DFT results

formula  symmetry  case  functional  result
CsLiSeO4  F-43m  -  AM05  minimum optical phonon frequency ω_min at the Γ point (imaginary modes negative) -76.30 1/cm; direction-averaged optical dielectric constant 2.388; mean long-wavelength refractive index 1.545; birefringence n∥ − n⊥ relative to the optic axis 0.000
chalcopyrite MgSiAs2  I-42d  +3% biaxial strain in the (001) plane, other dimensions held  r²SCAN  minimum optical phonon frequency ω_min at the Γ point (imaginary modes negative) 92.52 1/cm
monoclinic SrCoS2O8  C2/m, #12  -  PET-OMat-S (machine-learned potential)  minimum optical phonon frequency ω_min at the Γ point (imaginary modes negative) -51.63 1/cm
rhombohedral Sc2Pd3Pt  R-3m, #166  -  PBEsol  minimum optical phonon frequency ω_min at the Γ point (imaginary modes negative) -65.70 1/cm